We ran PET-OMat-S (machine-learned potential) on Zr2V2CN3 (Cmmm) and found that its cell volume is 174.0 Å³ and its number of atoms in the cell is 16.

We ran r²SCAN on Al2B3N5 (R3m) and found that its cell volume (hexagonal axes, Z = 3) is 230.6 Å³.

When cubic SrF2 (Fm-3m) is calculated with GGA-PBE, the volume of the conventional unit cell (Z = 4) is 201.5 Å³.

We ran r2SCAN+rVV10 on BaRhH2 (P4/mmm) and found that its conventional cell volume (Z = 1) is 57.56 Å³.

We ran HSE06 on Ca2HfO4 (I4/mmm) and found that its unit cell volume (Z = 2) is 196.9 Å³ and its volume per atom is 14.06 Å³.

We ran PET-OMAD-S (machine-learned potential) on Hf3Zr2NbN6 (P3m1) and found that its conventional cell volume is 135.8 Å³, its number of formula units Z is 1 and its volume per atom is 11.31 Å³.

We ran GGA-PBEsol on half-Heusler ScNiBi (F-43m) and found that its conventional cell volume (12 atoms) is 234.8 Å³.

When HgSe (Cmc21) is calculated with r²SCAN, the cell volume V (Z = 4) is 236.7 Å³.